DFT results

At the DFT-HSE06 level, Ga8P3As4Sb (Pm, #6) shows a volume of the conventional unit cell of 362.3 Å³ and a number of formula units Z of 1. According to DFT-PBEsol, Ba2TiZrO6 (P4/mmm, #123) has a volume of the conventional unit cell of 136.5 Å³ and a number of formula units Z of 1. According to DFT-PBE, Sr3BrCl2F3 (C2/m, #12) has a volume of the conventional unit cell of 761.8 Å³, a number of formula units Z of 4 and a volume per atom of 21.16 Å³. According to GFN1-xTB (tight binding), SiSn (P3m1, #156) has a volume of the conventional unit cell of 330.0 Å³, a number of formula units Z of 6 and a volume per atom of 27.50 Å³. At the DFT-r2SCAN level, CsTi2As2O (Amm2, #38) shows a volume of the conventional unit cell of 285.5 Å³ and a number of atoms in the cell of 12. At the DFT-r2SCAN level, RbCuS (P63/mmc) shows a volume of the conventional unit cell of 139.7 Å³ and a number of formula units Z of 2. At the rev-vdW-DF2 level, NbS2 (R-3m, #166) shows a volume of the conventional unit cell (hexagonal axes, 9 atoms) of 176.1 Å³. According to DFT-PBEsol, ZnGePAs (R3m, #160) has a volume of the conventional unit cell (hexagonal axes, Z = 3) of 253.5 Å³.